DFT results

We ran SCAN+rVV10 on InTaO4 [Pnc2] (remark: doubtful: it includes the strain energy of another functional's geometry) and found that its energy relative to the P2/c order is 28.64 meV/atom.